DFT results

## Mg3Pb3Cu4In4 (C2/m), C2/m order with 75% unlike pairs
DFT-PBEsol results
remark: doubtful
energy relative to the C2/m order with 100% unlike pairs: 8.434 meV/atom